crystal  symmetry  theory  remark  result
Co2PtAl4  C2/m  PBEsol  -  unit cell volume (Z = 2) 187.3 Å³; volume per atom 13.38 Å³
CsCO3  R-3c  r²SCAN+D3(BJ)  -  unit cell volume (hexagonal axes, Z = 6) 690.1 Å³
VNO2Cl6  Cmmm  rev-vdW-DF2  -  unit cell volume (Z = 2) 423.4 Å³
AgHg2InSe4  I-4  r²SCAN+rVV10  -  unit cell volume (16 atoms) 452.5 Å³
FeV2NbO8  C2/m  PBE  not the ground state  unit cell volume 254.5 Å³; number of atoms in the cell 24; volume per atom 10.60 Å³
CsMnFe2Se4  P2  r2SCAN  -  unit cell volume 250.4 Å³; number of atoms in the cell 8; volume per atom 31.30 Å³
Ta4WMo  P4/mmm  vdW-DF3-opt1  -  unit cell volume 101.7 Å³; number of atoms in the cell 6
Rb4Sr4AsPBi2  I4mm  r²SCAN+SOC  -  unit cell volume 1035 Å³; number of formula units Z 2
scheelite-type ScVO4  I41/a  PET-MAD-S 1.6 (machine-learned potential)  -  unit cell volume 251.0 Å³; number of atoms in the cell 24
NaFe4VO8  C2/m  r²SCAN+U  -  unit cell volume (Z = 2) 301.3 Å³
ZrVW2N2  Amm2  r2SCAN  -  unit cell volume (12 atoms) 152.8 Å³; volume per atom 12.74 Å³
CoPdNi2  P4/mmm  r²SCAN-L  doubtful: the cell isn't fully relaxed  unit cell volume 48.05 Å³; number of formula units Z 1